Computed values

Ag₂CdSiSe₃S (space group Cm), holes by HSE06 + spin-orbit coupling -> thermoelectric power at 900 K and a carrier density of 1e+18 cm⁻³ 710 uV/K, thermoelectric power at 900 K and a carrier density of 1e+19 cm⁻³ 512 uV/K, thermoelectric power at 900 K and a carrier density of 1e+20 cm⁻³ 318 uV/K, thermoelectric power at 900 K and a carrier density of 1e+21 cm⁻³ 144 uV/K
Ba3Ga4Al2 (space group C2/m) by r²SCAN -> unscreened Drude ħω_p 2.76 eV, minimum unscreened plasma energy over polarizations 1.70 eV, lowest volume plasmon energy Ep 10.60 eV, percentage of solar radiation absorbed by an opaque slab 51 %, luminous transmittance T_lum for a 10 nm thin film 28 %, spectral width of the indefinite-permittivity range 0.00 eV
VSiO₂ (space group R3̄m) by PBEsol -> cell volume per atom 9.5 A^3/atom
Co5Ga3 (space group Cmmm) by MACE-MPA-0 (machine-learned potential) -> ΔEf -0.18 eV/atom
lanthanum oxytelluride (space group I4/mmm), interstitial H atom, in the growth regime where the defect forms most readily by r2SCAN with HSE06 band edges -> formation energy with the Fermi level at midgap 1.55 eV
HfPtNiZn (space group F4̄3m), (111) in-plane biaxial strain of +1% by LDA -> D(E) averaged from about 0.2 eV below to about 0.2 eV above EF 0.561 states/eV per atom, ⟨vF⟩ 5.042 10⁵ m/s, elastic strain energy 2.438 meV/atom, half-trace of the in-plane stress tensor (compression negative) 2.723 GPa
BeZnSn₂As₄ (space group I4̄), holes by HSE06 + spin-orbit coupling -> highest power factor normalised by the relaxation time at 300 K with a Seebeck coefficient of magnitude no less than 100 microvolts per K 5.8 ×10¹⁰ W/(m K² s), highest power factor normalised by the relaxation time at 600 K with a Seebeck coefficient of magnitude no less than 100 microvolts per K 24 ×10¹⁰ W/(m K² s), highest power factor normalised by the relaxation time at 900 K with a Seebeck coefficient of magnitude no less than 100 microvolts per K 55 ×10¹⁰ W/(m K² s)
ZrNi2Al5 (space group I4/mmm) by r²SCAN -> (ρλ)_max (worst transport axis) 33.3 ×10⁻¹⁶ Ω m²